Simulation summary

r2SCAN+rVV10 predicts that the (100) surface of YAgSn2Se4 (space group P2/m) (ending in half a plane of AgSn over 2 Se, from the bulk band edges) has a surface ionization energy of 3.94 eV.